Calculated properties

| formula | symmetry | theory | result |
|---|---|---|---|
| Fe5Ge | P-3m1 | r2SCAN meta-GGA | unit cell volume (6 atoms) 71.58 Å³ |
| Cs2LiScCl6 | R-3m | DFT-LDA | unit cell volume (hexagonal axes, Z = 6) 1494 Å³ |
| CSi5 | Cmc2_1 | SevenNet-l3i5 (machine-learned potential) | unit cell volume (24 atoms) 432.1 Å³; volume per atom 18.00 Å³ |
| rocksalt TaC | Fm-3m | DFT (PBEsol) | unit cell volume (8 atoms) 87.78 Å³; volume per atom 10.97 Å³ |
| RbAlF4 | Cmcm | r2SCAN+rVV10 | unit cell volume (Z = 4) 349.9 Å³; volume per atom 14.58 Å³ |
| NaInTe2 | R-3m | r2SCAN+rVV10 | unit cell volume (hexagonal axes) 356.8 Å³; number of formula units Z 3; volume per atom 29.73 Å³ |
| Sc3NiCu2 | Cmmm | r2SCAN meta-GGA | unit cell volume 197.8 Å³; number of formula units Z 2 |
| Pb9Si | R3m | PET-OMAD-S (machine-learned potential) | unit cell volume (hexagonal axes, 30 atoms) 1169 Å³ |
| LiSbO3 | R-3c | PET-OMAD-S (machine-learned potential) | unit cell volume (hexagonal axes, Z = 6) 315.0 Å³ |
| Co2NiPtB4 | Cm | PET-OMat-S (machine-learned potential) | unit cell volume (Z = 2) 138.9 Å³; volume per atom 8.683 Å³ |
| (As4SeS2)(As4S3)2 | Cm | r2SCAN+rVV10 | unit cell volume 1098 Å³; number of formula units Z 2 |
| CuPO4 | Pnma | r2SCAN meta-GGA | unit cell volume 310.1 Å³; number of formula units Z 4 |
| NbV3C4 | Pm-3m | DFT (PBEsol) | unit cell volume (Z = 1) 75.21 Å³ |
| Ni3WO6 | R3 | PET-OMat-S (machine-learned potential) | unit cell volume (hexagonal axes, 30 atoms) 320.9 Å³ |
| InNbCGe | R3m | DFT (PBE) | unit cell volume (hexagonal axes, Z = 3) 235.5 Å³ |
| HfTa2Zr3N6 | P-6m2 | OFR2 | unit cell volume 136.0 Å³; number of formula units Z 1 |
| TiV12Al3 | Pmmm | r2SCAN meta-GGA | unit cell volume (Z = 1) 223.7 Å³ |
| SrCo4As12 | Im-3 | r2SCAN meta-GGA | unit cell volume (Z = 2) 579.4 Å³ |
| VIrRhZn | Imm2 | MACE-MPA-0 (machine-learned potential) | unit cell volume 110.1 Å³; number of atoms in the cell 8 |
| Hg3Zn3Te2SSe3 | P31m | DFT (PBE) | unit cell volume (Z = 1) 338.9 Å³; volume per atom 28.25 Å³ |
| Ca2N | Pbcn | r2SCAN+rVV10 | unit cell volume (12 atoms) 249.0 Å³ |
| YMnTe3 | Cmcm | r2SCAN+rVV10 | unit cell volume 547.2 Å³; number of formula units Z 4 |
| BaSrZr2O6 | Pmm2 | DFT (PBEsol) | unit cell volume 144.4 Å³; number of formula units Z 1 |
| K3GaH6 | Fm-3m | r2SCAN meta-GGA | unit cell volume (Z = 4) 611.6 Å³ |